Simulation summary

formula & space group & theory & remark & result \\
\hline
CaBi2O4 & Imma & HSE06+SOC & - & thermopower S (undoped, T = 900 K) -136 uV/K \\
(011)-oriented double perovskite LiLa2RuO6 surface & - & r2SCAN meta-GGA & - & surface energy per unit area 0.97 J/m^2 \\
BeGa2GeN4 & Pc & r2SCAN+rVV10 & - & E_f -0.76 eV per atom \\
TiGe2N4 & P-3m1 & r2SCAN+rVV10 & - & V/N 11.2 Å3/atom \\
Sr2SnTe2S2 & P21/m & r2SCAN+rVV10 & - & elastic modulus c46 -6.4 GPa \\
In3Si on amorphous HfO2 & - & r2SCAN with HSE06 band edges & a learned potential made the glass; doubtful & p-type barrier height 3.905 eV \\
MgGeSb2 & I-42d & r2SCAN+D3(BJ)-ATM & - & E_f -0.12 eV per atom \\
BaLa2GeN4 & Cmcm & r2SCAN meta-GGA & - & average Bader volume of Ba 25.3 Å3; average Bader volume of La 19.4 Å3; average Bader volume of Ge 10.7 Å3; average Bader volume of N 16.9 Å3 \\